Within r2SCAN, Y3NiAg2In3 (space group P-62m) is found to have a permittivity at 633 nm (ε1) of -0.46 and a permittivity at 633 nm (ε2) of 19.